When free holes in Cd2 Se1 Te3 Zn2 in C2 is calculated with r2SCAN+SOC, the S (600 K, doping 1e+18 cm⁻³) is 562 μV K⁻¹, the S (600 K, doping 1e+19 cm⁻³) is 367 μV K⁻¹, the S (600 K, doping 1e+20 cm⁻³) is 188 μV K⁻¹ and the S (600 K, doping 1e+21 cm⁻³) is 67 μV K⁻¹.